Simulation summary

Rb2TlZnCl5 (I4/mcm)
functional: r²SCAN shifted to the HSE06 gap + spin-orbit coupling
n_∞: 1.76
high-frequency dielectric constant ε_∞: 3.10
n at 589 nm: 1.79
long-wavelength birefringence: 0.031
Δn(589 nm): 0.040
Abbe number: 31

Ba2PuAmO6 (Fm-3m)
functional: hybrid DFT (HSE06)
theoretical bandgap energy: 2.5 eV

LaRuSn3 (I4mm)
functional: hybrid DFT (HSE06)
remark: doubtful: it includes the strain energy of another functional's geometry
E_f: -0.6 eV per atom

C8H13NO2 (P2_1)
functional: r²SCAN+rVV10
bulk modulus B: 11 GPa

SrAg5 (P6/mmm)
functional: DFT (r2SCAN)
shear modulus: 23.9 GPa
Young's modulus (Y): 64.3 GPa
Poisson's ratio: 0.35
D_calc: 8.02 g/cm^3
bulk modulus −V(∂P/∂V): 69.4 GPa
universal elastic anisotropy index: 0.13
observed: density 8.16 g/cm³ (hexagonal)

Nd2Zn15Ge2 (R-3m)
functional: DFT (r2SCAN)
bulk modulus B: 88 GPa

CsBr2F7 (P21/c)
functional: DFT (r2SCAN)
electron band mass: 21.00 m₀

TiSnO4 (Cm), interstitial H
functional: r²SCAN with HSE06 band edges
remark: further charges may be stable
luminescence band width at 300 K for capture of a hole by the defect with charge 0: 0.61 eV

CdZn4Se5 (R3m), (0001) plane strained biaxially by -2.25%
functional: hybrid DFT (HSE06)
unit-cell edge length a: 3.994 Å
c lattice constant: 51.10 Å
D_calc: 5.425 g/cm^3
avg. NN distance r_NN: 2.470 Å
smallest first-neighbour distance of cadmium: 2.583 Å
longest Cd–neighbour distance in the first coordination sphere: 2.635 Å

TlAuBr3 (Cmc21)
functional: r²SCAN+rVV10
hyperbolic bandwidth: 1.47 eV
absorptive part ε_2 of the interband dielectric function averaged from 800 to 2500 nm: 0.12

Janus SnSeS, N_Se
functional: r²SCAN+rVV10 with HSE06 band edges
E_ZPL (hole capture, initial charge -1): 0.87 eV

K2PuSnTe4 (P2/m)
functional: r²SCAN+rVV10
resistivity × MFP, worst axis: 901 ×10⁻¹⁶ Ω m²

MgZn3Se4 (I-42m)
functional: derived from AMSET without the carriers' screening of phonons (r²SCAN's bands fitted to HSE06's, with spin-orbit coupling), and from the phonons' Boltzmann equation (r²SCAN+rVV10)
peak n-type ZT at 900 K with the lattice thermal conductivity scaled from 300 K: 0.111

SrGa2S4 (Cccm)
functional: DFT (r2SCAN)
rms vibrational amplitude of strontium along a single axis at T = 298 K: 0.114 Å
rms vibrational amplitude of gallium along a single axis at T = 298 K: 0.100 Å
rms vibrational amplitude of sulfur along a single axis at T = 298 K: 0.103 Å

CaCN2 (R-3m), P on N's site
functional: r²SCAN with HSE06 band edges
remark: further charges may be stable
zero-phonon line energy E_ZPL for capture of an electron by the defect with charge +1: 3.93 eV
Franck–Condon shift for electron capture at charge +1: 0.67 eV
average phonon energy ⟨ħω⟩ for electron trapping at a defect of charge +1: 86 meV
HR factor S, lower limit (e⁻ capture, charge state +1): 7.8
classical nonradiative multiphonon (NMP) barrier for electron capture in charge state +1: 3.96 eV
vertical emission energy for radiative electron capture by the +1 state: 3.26 eV

C7H5P (Pc), +1% uniaxial strain along [010], other dimensions held
functional: r²SCAN0
remark: doubtful: the cell may not be fully relaxed
theoretical bandgap energy: 4.6 eV

SrCaPt (Pnma)
functional: DFT (r2SCAN)
absolute value of eQV_zz/h at the calcium nucleus: 0.766 MHz
maximum calcium nuclear quadrupole resonance (NQR) frequency: 0.156 MHz

Fe2Pt5Zn (I4/mmm)
functional: hybrid DFT (HSE06)
remark: doubtful: it includes the strain energy of another functional's geometry
E_f: -0.5 eV per atom

melt-quenched amorphous Si0.59C0.41 (ρ = 2.449 g/cm³)
functional: r²SCAN with HSE06's shift
remark: a learned potential made the glass; this method failed a lab check: refractive index
refractive index n at λ = 633 nm: 3.334

Nb6Zn7 (R-3m), (0001) facet
functional: RPBE
remark: on the Nb side of (0001), next to Nb
dissociation barrier of adsorbed CO (RPBE): 1.10 eV
RPBE transition-state energy for CO dissociation: -0.95 eV

TlIn2(OH)F8·H2O (P2_1/m)
functional: HSE06+D3
total magnetic moment per atom: 0.0 Bohr magnetons per atom

junction between In0.1875Al0.8125Sb and In0.0625Al0.9375Sb on In0.0625Al0.9375Sb(001)
functional: HSE06 + spin-orbit coupling
CBO (In0.0625Al0.9375Sb relative to In0.1875Al0.8125Sb): -0.001 eV
VBO (In0.1875Al0.8125Sb relative to In0.0625Al0.9375Sb): 0.086 eV
theoretical band gap E_g of In0.1875Al0.8125Sb: 1.432 eV
theoretical band gap E_g of In0.0625Al0.9375Sb: 1.517 eV

C12H19Ga (P-1)
functional: r²SCAN+rVV10
EFG V_zz (Ga): 36.3 ×10²¹ V/m²
asymmetry parameter η of the Ga EFG tensor: 0.14
absolute value of eQV_zz/h at the gallium nucleus: 150 MHz
maximum gallium nuclear quadrupole resonance (NQR) frequency: 75.3 MHz

Y5Rh2Bi (I4/mcm)
functional: DFT (r2SCAN)
E_f: -0.8 eV per atom

LaRu2SiAs (I4mm), (001) biaxial strain, ε_∥ = +1%, ε_⊥ = 0
functional: HISS
N(E) within ~0.2 eV of E_F: 0.308 states/eV per atom
total energy per atom referenced to zero strain: 4.548 meV atom⁻¹
mean biaxial stress (tension positive): 4.027 GPa

CaScS2F (P4/nmm), at 600 K
functional: DFT (r2SCAN)
Λ_median of heat-carrying phonons: 6.6 nm
median group velocity v_g of the heat carriers: 3.2 km s⁻¹
τ_median of heat-conducting phonons: 1.9 ps

CeCrOSe2 (C2/m)
functional: DFT (r2SCAN)
occupation n_5d per Ce atom: 1.4
Ce 5d-band center vs. E_F (occupied states): -4.24 eV
occupation n_4f per Ce atom: 1.2
Ce 4f-band center vs. E_F (occupied states): -0.50 eV
occupation n_3d per Cr atom: 4.5
Cr 3d-band center vs. E_F (occupied states): -2.72 eV

MgGa2SiN4 (I-42m), Al_Si
functional: r²SCAN with HSE06 band edges
zero-phonon line energy E_ZPL for capture of an electron by the defect with charge 0: 3.32 eV
Franck–Condon shift for electron capture at charge 0: 0.60 eV
average phonon energy ⟨ħω⟩ for electron trapping at a defect of charge 0: 67 meV
HR factor S, lower limit (e⁻ capture, charge state 0): 8.8
classical nonradiative multiphonon (NMP) barrier for electron capture in charge state 0: 3.10 eV
vertical emission energy for radiative electron capture by the 0 state: 2.72 eV

CsFeO2 (P212121)
functional: hybrid DFT (HSE06)
volume per atom: 19 Å³/atom

CaInMo2O8 (I-4)
functional: r²SCAN+U
single-crystal elastic constant C16: 26.7 GPa

MgSbSe2I (C2/m), (100) surface, 13.2 Å film
functional: HSEsol
theoretical bandgap energy: 1.5 eV

YGeF7 (P2_1/c), at a temperature of 300 K
functional: DFT (r2SCAN)
50% quantile of the κ_L-weighted phonon frequency distribution for a 100 nm grain size: 59 cm^-1
90% quantile of the κ_L-weighted phonon frequency distribution for a 100 nm grain size: 199 cm^-1